First-principles data

r²SCAN+rVV10 with dielectric-dependent hybrid r²SCAN band edges predicts that the cubic CdS(110)/tetragonal AlInP₂(100) [zincblende (110)] interface (remark: not checked against measurements) has a valence-band offset (CdS minus AlInP₂) of -1.13 eV and a conduction-band offset (CdS minus AlInP₂) of -0.90 eV. r²SCAN+rVV10 with HSE06 band edges gives the cubic SiGe(110)/tetragonal AlGaAs₂(100) [zincblende (110)] interface a valence-band offset (SiGe minus AlGaAs₂) of 0.627 eV and a conduction-band offset (SiGe minus AlGaAs₂) of -0.115 eV. r²SCAN+rVV10 with HSE06 band edges predicts that the tetragonal CuGaS₂(110)/rhombohedral LaSb₅O₁₂(10-14) interface has a valence-band offset (CuGaS₂ minus LaSb₅O₁₂) of 1.21 eV and a conduction-band offset (CuGaS₂ minus LaSb₅O₁₂) of -1.31 eV. r²SCAN+rVV10 with HSE06 band edges predicts that P-1 CaGe2O5(010) on Pm-3m SrTiO3(100) has a valence-band offset (CaGe₂O₅ minus SrTiO₃) of -1.00 eV and a conduction-band offset (CaGe₂O₅ minus SrTiO₃) of 0.334 eV. r²SCAN+rVV10 with HSE06 band edges predicts that the cubic CdSe(110)/tetragonal Ga₂AsP(112) [zincblende (110)] interface has a valence-band offset (CdSe minus Ga₂AsP) of -0.83 eV and a conduction-band offset (CdSe minus Ga₂AsP) of -1.20 eV. r²SCAN+rVV10 with HSE06 band edges predicts that the monoclinic Zn₂V₂O₇(110)/β-BaO₂H₂(001) interface has a valence-band offset (Zn₂V₂O₇ minus BaO₂H₂) of -0.40 eV and a conduction-band offset (Zn₂V₂O₇ minus BaO₂H₂) of -3.43 eV. r²SCAN+rVV10 with HSE06 band edges gives the zircon-type ThSiO₄(100)/cubic ZrO₂(111) interface a valence-band offset (ThSiO₄ minus ZrO₂) of -0.18 eV and a conduction-band offset (ThSiO₄ minus ZrO₂) of 1.63 eV. r²SCAN+rVV10 with HSE06 band edges gives Pm-3m Ca3PN(110) on Pm-3m SrTiO3(100), fit 2 a valence-band offset (Ca₃PN minus SrTiO₃) of 2.81 eV and a conduction-band offset (Ca₃PN minus SrTiO₃) of 1.10 eV. r²SCAN+rVV10 with HSE06 band edges predicts that the cubic BaO(100)/cubic ZnTe(110) interface, coincidence cell 2 has a valence-band offset (BaO minus ZnTe) of -0.0507 eV and a conduction-band offset (BaO minus ZnTe) of 1.14 eV. r²SCAN+rVV10 with HSE06 band edges predicts that the palmierite-type Ba₃P₂O₈(0001)/hexagonal MoSe₂(0001) interface has a valence-band offset (Ba₃P₂O₈ minus MoSe₂) of -0.502 eV and a conduction-band offset (Ba₃P₂O₈ minus MoSe₂) of 5.15 eV. r²SCAN+rVV10 with HSE06 band edges gives P-3m1 MgCl2(0001) on R-3 SbI3(0001), fit 2 a valence-band offset (MgCl₂ minus SbI₃) of -2.69 eV and a conduction-band offset (MgCl₂ minus SbI₃) of 2.13 eV. r²SCAN+rVV10 with HSE06 band edges predicts that I4/mmm Sr3Ti2O7(001) on P63/mmc MoSe2(0001) has a valence-band offset (Sr₃Ti₂O₇ minus MoSe₂) of 0.0285 eV and a conduction-band offset (Sr₃Ti₂O₇ minus MoSe₂) of 2.08 eV. r²SCAN+rVV10 with HSE06 band edges gives the tetragonal SnF₄(001)/cubic BN(100) interface a valence-band offset (SnF₄ minus BN) of -4.34 eV and a conduction-band offset (SnF₄ minus BN) of -4.59 eV. r²SCAN+rVV10 with HSE06 band edges gives the tetragonal CuInSe₂(110)/cubic SiGe(110) interface (remark: not checked against measurements) a valence-band offset (CuInSe₂ minus SiGe) of -0.64 eV and a conduction-band offset (CuInSe₂ minus SiGe) of -0.90 eV. r²SCAN+rVV10 with HSE06 band edges predicts that Fm-3m MgO(100) on F-43m InP(100) has a valence-band offset (MgO minus InP) of -2.34 eV and a conduction-band offset (MgO minus InP) of 2.97 eV. r²SCAN+rVV10 with HSE06 band edges gives the orthorhombic Sc₂S₃(001)/B1 MgO(100) interface a valence-band offset (Sc₂S₃ minus MgO) of 1.86 eV and a conduction-band offset (Sc₂S₃ minus MgO) of -2.90 eV.